Calculated properties

| compound | symmetry | method | result |
|---|---|---|---|
| KSc$_{2}$OTe$_{2}$ | P4/mmm | DFT (r2SCAN) | unit-cell volume 154.2 Å³; number of atoms in the cell 6 |
| Ba$_{3}$Nb$_{16}$O$_{23}$ | Cmmm | DFT (r2SCAN) | volume of the unit cell 1091 Å³; number of formula units Z 2; volume per atom 12.99 Å³ |
| CF$_{4}$ | C2/c | vdW-DF-C09 | volume of the unit cell 229.6 Å³; number of atoms in the cell 20 |
| Ba2ZrPbO6 | P4/mmm | revPBE | unit-cell volume 159.9 Å³; number of formula units Z 1 |
| CoGeO$_{3}$ | C2/c | r²SCAN+rVV10 | unit cell volume (40 atoms) 434.4 Å³ |
| MnRu$_{2}$Sn | P4/mmm | DFT (r2SCAN) | volume of the unit cell 60.00 Å³; number of atoms in the cell 4 |
| CsO$_{4}$Br | I4$_{1}$/amd | SG4 | conventional cell volume 505.7 Å³; number of atoms in the cell 24 |
| Zr$_{3}$Mo | Cmmm | DFT-PBEsol | volume of the unit cell (16 atoms) 318.6 Å³ |
| BaSrF$_{4}$ | R$\bar{3}$m | PET-MAD-S 1.6 (machine-learned potential) | cell volume (hexagonal axes, 18 atoms) 323.7 Å³ |
| MnHg8P14S | Cm | r²SCAN+rVV10 | volume of the conventional unit cell (48 atoms) 1039 Å³; volume per atom 21.65 Å³ |
| Sn2O3 | R-3 | hybrid DFT (HSE06) | cell volume V (hexagonal axes) 565.5 Å³; number of atoms in the cell 30 |
| Zr4NiSi | I422 | DFT-PBEsol | cell volume 218.8 Å³; number of formula units Z 2; volume per atom 18.23 Å³ |
| AgGaSTe | R3m | SevenNet-l3i5 (machine-learned potential) | conventional cell volume (hexagonal axes, Z = 3) 260.0 Å³ |
| AgZn$_{3}$ | P$\bar{6}$m2 | optB88-vdW | volume of the conventional unit cell (4 atoms) 63.98 Å³ |
| HfCrC | P3m1 | MACE-MPA-0 (machine-learned potential) | cell volume (3 atoms) 38.51 Å³; volume per atom 12.84 Å³ |
| VPd | P4/mmm | SevenNet-l3i5 (machine-learned potential) | cell volume 28.30 Å³; number of formula units Z 1 |
| HfZr$_{2}$NbN$_{4}$ | R3m | DFT-PBEsol | conventional cell volume (hexagonal axes, 24 atoms) 272.3 Å³; volume per atom 11.34 Å³ |
| ZnHfSb | P4/nmm | PET-OMat-S (machine-learned potential) | volume of the conventional unit cell 128.9 Å³; number of atoms in the cell 6; volume per atom 21.48 Å³ |
| Cd$_{2}$B$_{2}$O$_{5}$ | Pnn2 | DFT (r2SCAN) | volume of the conventional unit cell (Z = 2) 209.9 Å³ |
| CuCdAlTe$_{3}$ | Cc | hybrid DFT (HSE06) | cell volume 720.7 Å³; number of formula units Z 4 |
| Ta$_{2}$RuAlN$_{2}$ | P4/nmm | DFT-PBEsol | cell volume V 149.3 Å³; number of atoms in the cell 12 |
| MgLaSn | P4/nmm | DFT (r2SCAN) | cell volume 170.9 Å³; number of formula units Z 2 |
| Zr$_{5}$TaC$_{6}$ | C2/m | DFT (r2SCAN) | unit cell volume (Z = 2) 304.3 Å³ |
| AgS$_{2}$O$_{7}$ | C2/c | DFT (r2SCAN) | conventional cell volume 603.2 Å³; number of atoms in the cell 40 |